Calculated properties

Ba2CdSe2F2 (space group P-4m2); DFT-PBEsol; conventional cell volume: 169.6 Å³; number of formula units Z: 1
BaCdCl4 (space group I41/a, no. 88); r2SCAN+D3; unit cell volume (24 atoms): 706.3 Å³; volume per atom: 29.43 Å³
Fe2CoRu (space group Fm-3m, no. 225); DFT (r2SCAN); unit-cell volume: 198.9 Å³; number of atoms in the cell: 16
Na2SrMgBi2 (space group P-4m2, no. 115); AM05; cell volume (Z = 1): 205.7 Å³
K3Pb3BiO6 (space group R3); DFT (r2SCAN); cell volume (hexagonal axes): 914.9 Å³; number of atoms in the cell: 39; volume per atom: 23.46 Å³
TaMo (space group Fd-3m); DFT (r2SCAN); cell volume V (Z = 8): 266.5 Å³
Zr3Al (space group Pm-3m, no. 221); BEEF-vdW; unit cell volume (Z = 1): 84.24 Å³
InAl3As4 (space group P3m1, no. 156); PET-OMat-S (machine-learned potential); unit cell volume (8 atoms): 199.6 Å³
Y2MnFe3Al4C2 (space group Fmmm); r2SCAN+rVV10; unit cell volume: 651.3 Å³; number of formula units Z: 4; volume per atom: 13.57 Å³
CsCuC2 (space group P42/mmc, no. 131); MS-B86bl; cell volume V (Z = 2): 239.7 Å³
RhAgPtNiAl4 (space group Pmmm); HSE12s; unit cell volume (Z = 1): 110.1 Å³
RbTiCl3 (space group Cm); r2SCAN+rVV10; unit cell volume: 1020 Å³; number of atoms in the cell: 40
Rb2Li2MgZnSe4 (space group C222, no. 21); DFT (r2SCAN); unit-cell volume (20 atoms): 506.6 Å³; volume per atom: 25.33 Å³
Mg4Pt3In (space group P4/mmm); DFT (r2SCAN); unit cell volume (8 atoms): 134.7 Å³; volume per atom: 16.83 Å³
FePd3 (space group I4/mmm, no. 139); DFT (r2SCAN); unit-cell volume (8 atoms): 115.2 Å³; volume per atom: 14.40 Å³
Ta13Cr3 (space group Amm2, no. 38); DFT (r2SCAN); unit-cell volume: 550.1 Å³; number of atoms in the cell: 32
Na2AlGaS4 (space group C2); DFT-PBEsol; unit cell volume (16 atoms): 337.0 Å³
AuSe (space group I4/m); N12; unit cell volume: 394.4 Å³; number of formula units Z: 8
La5GaTe4 (space group I4/m, no. 87); r2SCAN+rVV10; volume of the unit cell (20 atoms): 668.4 Å³
LaRhNiP2 (space group I-4m2); r2SCAN-L; cell volume V (10 atoms): 163.2 Å³
InSc2N3 (space group I-4m2, no. 119); DFT-PBEsol; unit cell volume (12 atoms): 175.1 Å³; volume per atom: 14.59 Å³
wakefieldite (yttrium orthovanadate); r2SCAN+U; volume of the conventional unit cell: 319.4 Å³; number of formula units Z: 4; volume per atom: 13.31 Å³
In3AlP2Sb2 (space group Cmm2, no. 35); DFT (r2SCAN); volume of the unit cell: 459.1 Å³; number of atoms in the cell: 16
ZrGa2Al (space group I-4m2, no. 119); DFT (r2SCAN); unit cell volume: 138.1 Å³; number of atoms in the cell: 8; volume per atom: 17.26 Å³
MgZn5Te6 (space group P3m1, no. 156); PET-OMat-S (machine-learned potential); unit-cell volume: 364.6 Å³; number of atoms in the cell: 12; volume per atom: 30.38 Å³
BiBeO2Cl (space group C2221); r2SCAN+rVV10; unit cell volume (Z = 4): 278.2 Å³
LiMgPdIn (space group F-43m, no. 216); DFT (r2SCAN); unit-cell volume: 273.1 Å³; number of atoms in the cell: 16
isoferroplatinum (FePt3); CHGNet 0.3.0 (machine-learned potential) (remark: not the ground state); unit cell volume (Z = 1): 58.99 Å³
PbSi3C3Sn (space group Pm, no. 6); hybrid DFT (HSE06); unit cell volume (8 atoms): 125.1 Å³; volume per atom: 15.63 Å³
AlInGa2Cu2O8 (space group Pm, no. 6); MACE-MPA-0 (machine-learned potential); unit cell volume: 157.5 Å³; number of formula units Z: 1
Li6BaPd (space group Imm2, no. 44); DFT (r2SCAN); cell volume V (16 atoms): 398.1 Å³
Pd2Cu3Hg2 (space group Cmcm, no. 63); DFT (r2SCAN); unit cell volume: 427.0 Å³; number of formula units Z: 4